Computed values

Crystal, Symmetry, System, Theory, Remark, Result
SiSb, "C2/m, #12", -, r2SCAN+rVV10, -, elastic constant (C44) 19.9 GPa; elastic constant (C55) 16.0 GPa; elastic constant (C66) 28.2 GPa; elastic constant (C15) 12.4 GPa; elastic constant (C25) 6.6 GPa; elastic constant (C35) 13.9 GPa
Tb on CdZnTe2(110), -, -, DFT (r2SCAN), -, interface energy -1.74 J/m²
Cs5HAt4, "I4, #79", -, r2SCAN+rVV10, -, energy above hull 67 meV/atom; density 4.58 g/cm³; formation energy with spin-orbit coupling -1.198 eV/atom
ZnBa2SbO6, "R-3m, #166", -, DFT (r2SCAN), -, energy above hull 80 meV/atom; cohesive energy 4.65 eV/atom; density 6.42 g/cm³; formation energy with spin-orbit coupling -2.134 eV/atom
Gd2Si2O7, "P4_12_12, #92", at T = 600 K, DFT (r2SCAN), -, lattice thermal conductivity 2.5 W/(m K); isotopically pure lattice thermal conductivity 2.5 W/(m K); lattice thermal conductivity in 100 nm grains 2.0 W/(m K); lattice thermal diffusivity 0.85 mm²/s; isochoric heat capacity 2.92 MJ/(m³ K); heat capacity weighted anharmonic linewidth percent of frequency 3.1
La2Pd5Ge, I4mm, -, DFT (r2SCAN), -, formation energy -0.80 eV/atom
MoSTe/PtTeS vdW heterojunction, -, -, HSE06 with r2SCAN's spin-orbit shift, "unreliable, as it has next to no gap", calculated lower sheet's gap 1.23 eV; calculated upper sheet's gap 1.49 eV
TlCdSb, "Pnma, #62", "(101) surface, terminated by 2 Tl, with Sb beneath", r2SCAN+rVV10, -, surface energy 0.48 J/m2
ZrZn2F8, "C2/m, #12", -, DFT (r2SCAN), -, mean phonon frequency (Zn) 179 cm-1; mean phonon frequency (Zr) 237 cm-1; mean phonon frequency (F) 287 cm-1
InF3, Pm-3m, -, DFT (r2SCAN), -, mean electron effective mass 0.44 m_e
InBe2CsF8, "C2/m, #12", -, DFT (r2SCAN), -, field gradient Vzz (Cs) -4.78 ×10²¹ V/m²; field gradient's asymmetry (Cs) 0.79; quadrupole coupling size (Cs) 0.396 MHz; highest NQR line (Cs) 0.079 MHz; field gradient Vzz (Be) -0.42 ×10²¹ V/m²; field gradient's asymmetry (Be) 0.08
Zn4Pt5Co, "P4/mmm, #123", -, DFT (r2SCAN), -, magnetisation 0.21 T; spin polarisation at Fermi level -24 %
tetragonal AlGaAs2(100) [zincblende (110)] with a trigonal SrZn2As2(10-11) overlayer, -, -, r2SCAN+rVV10 with HSE06 band edges, -, valence offset (film less substrate) 0.49 eV; conduction offset (film less substrate) -0.17 eV
junction between β-AlGaO3 and β-(AlxGa1−x)2O3 (x = 0.375) on β-Al1.25Ga0.75O3(010), -, -, a dielectric-dependent hybrid + SOC, this method failed a lab check: barrier for holes, hole barrier from the first layer into the second -0.025 eV
LaYbS3, Pnma, at 600 K, DFT (r2SCAN), -, median free path (heat carriers) 8.3 nm; median speed (heat carriers) 1.8 km/s; median lifetime (heat carriers) 3.4 ps
GaMgRb2Sb2, "Ibam, #72", -, r2SCAN+rVV10, -, permittivity at 633 nm (ε1) 11; permittivity at 633 nm (ε2) 12